DFT results

RhMn2Ti3 (space group P4/mmm, no. 123) / r2SCAN / mean net atomic charge of Ti from Bader analysis 1.25 e / mean net atomic charge of Mn from Bader analysis -1.14 e / mean net atomic charge of Rh from Bader analysis -1.46 e
AgBa4Na3Te4F4 (space group P-42m, no. 111), K_Ba / a hydrogen-like model (on r2SCAN+rVV10's band mass) (remark: a hydrogen-like estimate) / acceptor transition level of the dopant relative to the valence-band maximum 0.13 eV / deepest defect transition level, from the nearer of the VBM and CBM 0.13 eV
NaCsS (space group P4/nmm, no. 129) / HSE06 / calculated min. direct gap 3.60 eV / calculated fundamental gap including spin–orbit effects 3.45 eV
BaAs2O6 (space group P-31m, no. 162) / r2SCAN / splitting of the top two valence bands 0.07 eV
Pt6In2H (space group Fm-3m) / r2SCAN / absorptive part of the interband relative permittivity at 0.5 eV 23 / absorptive part of the interband relative permittivity at 0.75 eV 22 / absorptive part of the interband relative permittivity at 1 eV 17 / absorptive part of the interband relative permittivity at 1.25 eV 14 / absorptive part of the interband relative permittivity at 1.5 eV 48 / absorptive part of the interband relative permittivity at 2 eV 51
Bi2Ba2O7 (space group Imma, no. 74), for T = 300 K / r2SCAN / lattice thermal conductivity κL in the a direction 3.0 W/mK / b-direction phonon thermal conductivity kph 3.3 W/mK / κL,c 2.4 W/mK
MgOHF (space group Pnma, no. 62) / r2SCAN / compression modulus 75 GPa
BeLiN (space group P21/c, no. 14), Gd_Li / r2SCAN with HSE06 band edges (remark: further charges may be stable) / zero-phonon line for hole capture in charge state +1 2.83 eV
thortveitite-type Cd2As2O7 (space group C2/m, no. 12) / r2SCAN / elastic constant C44 51.0 GPa / elastic constant C55 45.1 GPa / elastic constant C66 30.0 GPa / elastic constant C15 2.6 GPa / elastic constant C25 22.7 GPa / elastic constant C35 10.6 GPa
HfKRb2OF5 (space group I4mm, no. 107) / r2SCAN / energy above hull (E_hull) 38 meV/atom / cohesive energy Ec 4.96 eV atom⁻¹ / theoretical density 4.37 g/cc / formation energy E_f calculated with spin–orbit coupling (SOC) -3.360 eV atom⁻¹
GaGeTe/GeSe bilayer / r2SCAN+rVV10 / interface binding energy 17.29 meV/Å² / d_interlayer 3.516 angstrom
Ga2CaO4 (space group P21/m, no. 11) / MACE-MPA-0 (machine-learned potential) / modulus of rigidity (Hill average) 59.63 GPa / VRH Young's modulus 155.5 GPa / VRH Poisson's ratio 0.303 / polycrystalline longitudinal sound velocity 6.561 km/s / transverse sound velocity vt of the polycrystalline aggregate 3.485 km/s / Debye temperature ΘD from the average sound velocity 509.8 K